Calculated properties

Within GGA-PBE, wurtzite gallium arsenide ((10-10) plane strained biaxially by +2%) is found to have an energy relative to the unstrained structure of 7.543 meV atom⁻¹ and a mean in-plane normal stress in the tension-positive convention of 2.479 GPa.
Ca5Ge3 in I4/mcm was studied in GGA-PBE, where its net magnetization equals 0.00 Bohr magnetons per atom.